compound & symmetry & theory & remark & magnetic moment [μB/formula unit] \\
\hline
V5Ge3 & P6_3/mcm, hexagonal & GGA-PBEsol & - & 0.85 \\
Sc2ReSi2 & P4/mbm, tetragonal & r²SCAN & - & 0.00 \\
α-palladium chloride & - & HSE06+D3 & - & 0.00 \\
LuFe2Co2Pb2 & Pnnm & GGA-PBE & another spin order may be lower & 6.80 \\
Na3SnBi2 & Fmm2 & r²SCAN+rVV10 & - & 0.00 \\
MoPO5 & C2/c, monoclinic & PBEsol+SOC & another spin order may be lower & 0.99 \\
Fe2ZnAl & I-4m2, tetragonal & vdW-DF2 & another spin order may be lower & 4.42 \\
CrCo3Tl2Se4 & P-4m2, tetragonal & r²SCAN & another spin order may be lower & 8.39 \\
KTl3V2O7 & P3, trigonal & r²SCAN & - & 0.00 \\
Ti2ZrMoTe8 & P2/m, monoclinic & rVV10 & not the ground state & 1.50 \\
γ-iron orthosilicate & Fd-3m, cubic & r²SCAN & - & 8.00 \\
YMo2Si & Cmcm, orthorhombic & r²SCAN & - & 0.00 \\
RbBa2CrTe4Br & I4/mcm, tetragonal & GGA-PBE & - & 2.00 \\
HgIn2S2 & P-3m1, trigonal & HSE & - & 0.00 \\
CsBaCdGaTe4 & C2/c, monoclinic & HSE & - & 0.00 \\
SrCu2 & P6/mmm, hexagonal & r²SCAN & - & 0.00 \\